First-principles data

When Cu2ZnTiTe4 (P-42m) is calculated with HSE06, the unit cell volume (8 atoms) is 225.8 Å³.
When B3N2Sb (Fmm2) is calculated with rev-vdW-DF2, the unit cell volume (24 atoms) is 324.5 Å³.
We ran PBEsol on B2 RuAl (Pm-3m) and found that its unit cell volume (Z = 1) is 26.35 Å³ and its volume per atom is 13.17 Å³.
We ran PBEsol on aluminum tantalum selenide (AlTaSe4) (I41md) and found that its unit cell volume (Z = 4) is 547.1 Å³.
We ran r2SCAN+rVV10 on TlAs (P-3m1) and found that its unit cell volume (Z = 6) is 324.2 Å³.
When MoCu2 intermetallic (I4/mmm) is calculated with r2SCAN+D3(BJ), the unit cell volume is 75.68 Å³ and the number of atoms in the cell is 6.
When orthorhombic LuFeO3 (Pnma) is calculated with PBEsol (remark: doubtful), the unit cell volume is 203.4 Å³ and the number of atoms in the cell is 20.
When thallium(I) chloride (F-43m) is calculated with LDA, the unit cell volume (Z = 4) is 329.9 Å³.